First-principles data

With PBEsol, we obtain for a (100)-oriented slab of intermetallic MgHfZn (thickness of about 8 Å, with substitution of the outermost Mg by In) a mean nearest-neighbour (NN) spacing of 2.860 Å, a thickness t measured between outermost atomic centres of 7.041 Å and a substituent–host nearest-neighbor distance in the film of 2.888 Å.
With r2SCAN with HSE06 band edges, we obtain for Nb5Si3 on top of InAs(100) (remark: this method failed its lab check) an electron barrier height of -0.45 eV and a hole barrier height of 0.70 eV.
With r²SCAN, we obtain for YScTeS in R3m a plasma frequency of 1.15 eV, a root-mean-square Fermi velocity of 3.07 ×10⁵ m/s, a λ × ρ0 of 122 ×10⁻¹⁶ Ω m², a smallest intraband plasma frequency of 0.85 eV, a largest intraband plasma frequency of 1.27 eV and a ρλ product along the best axis of 103 ×10⁻¹⁶ Ω m².
With r²SCAN, we obtain for HfZr4N in C2/c (remark: metallic, and in good metals electrons carry most of the heat) a bulk/shear modulus ratio of 1.99, a compressional wave velocity of 5.11 km s⁻¹, a transverse speed of sound of 2.80 km s⁻¹, an average elastic wave velocity vm of 3.12 km s⁻¹, a θ_Debye of 343 K and a theoretical minimum κL of 0.81 W m⁻¹ K⁻¹.
Calculations on TlCrBrCl2 in P4/mmm, No. 123 with HSE06 yield a calculated band gap in one spin channel of 4.55 eV.
With r²SCAN, we obtain for the lanthanum tungsten nitride La2WN4 in Fddd, No. 70 (at a temperature of 600 K) a 50% thermal conductivity accumulation frequency of 50 1/cm and a 90% thermal conductivity accumulation frequency of 161 1/cm.
With HSE12s, we obtain for Ta4SnC2As in P-6m2, No. 187 (+2.4% biaxial strain parallel to (0001)) a density of states within about 0.2 eV of the Fermi energy of 0.268 states/eV per atom, a strain energy per atom of 16.40 meV atom⁻¹ and an average in-plane stress (tensile positive) of 7.431 GPa.
With r2SCAN and r2SCAN+rVV10, we obtain for PdSiSe3 in C2/m, No. 12 an ε(0) of 8.9.
Calculations on KLiBe2F6 in C2/c with r²SCAN yield an E_hull of 14 meV atom⁻¹, a cohesive energy of the solid of 4.90 eV/atom and a mass per unit volume of 2.67 g/cc.
Calculations on C10H8N2O2 in Pc, No. 7 with r2SCAN+rVV10 yield an electron effective mass m* of 7.20 m₀.
Calculations on HfTiWAl2Ga in Cm, No. 8 ((1,1) superlattice) with PET-OMat-S (machine-learned potential) yield a bulk modulus B of 141 GPa.
Calculations on NiB (nickel monoboride) in Cmcm, No. 63 with MS-B86bl yield a density of states within about 0.4 eV of the Fermi energy of 0.295 states/eV per atom.
Calculations on electrons in WSb2O6 in P-1 with HSE06 + SOC yield a S at carrier concentration 1e+18 cm⁻³ and T = 900 K of -620 μV/K, a S at carrier concentration 1e+19 cm⁻³ and T = 900 K of -421 μV/K, a S at carrier concentration 1e+20 cm⁻³ and T = 900 K of -223 μV/K and a S at carrier concentration 1e+21 cm⁻³ and T = 900 K of -46 μV/K.
With r²SCAN, we obtain for Ba2Mg12In7 in P-3 a barium 5d density of states at the Fermi energy per eV per barium atom of 0.55, an indium 5s density of states at the Fermi energy per eV per indium atom of 0.039 and an indium 5p density of states at the Fermi energy per eV per indium atom of 0.94.
With r2SCAN+rVV10, we obtain for BaS3(001) on RbH(100) an ideal work of separation (W_sep) of 0.19 J/m², a shortest nearest-neighbor distance across the interface of 3.19 Å and a dipole-induced potential shift at the interface of 0.84 eV.
Calculations on K2CaMg5Si8O22(OH)2 in C2, No. 5 with r²SCAN yield a nearest-neighbour H–O distance of 0.96 Å, a nearest-neighbour Si–O distance of 1.57 Å, a nearest-neighbour Mg–O distance of 2.02 Å, a nearest-neighbour Ca–O distance of 2.38 Å and a nearest-neighbour K–O distance of 2.60 Å.